DFT results

Within r²SCAN, BaIr4Si4 in I4/m is found to have a unscreened plasma energy of free electrons of 3.11 eV, a least unscreened plasma energy over polarisations of 1.73 eV, a lowest plasmon of 14.17 eV, a sunlight absorbed by an opaque piece of 49 %, a daylight through a 10 nm film of 27 % and a width of hyperbolic range of 0.03 eV.